Calculated properties

Calculations on GaBa₂AsP [Pmmn] with r2SCAN+rVV10 yield an E_above_hull of 94 meV per atom, a cohesive energy of 3.87 eV per atom, a N(E_F) of 0.36 per eV per atom, a Sommerfeld parameter γ from the bare DOS at E_F of 4.25 mJ/(mol K²) and a density of 4.94 g/cm3.
With r2SCAN+rVV10, harmonic, at constant volume, we obtain for MgLi₂H₄ [Pbam] a harmonic heat capacity C_V at 298 K (r2SCAN) of 88.9 J/(mol K).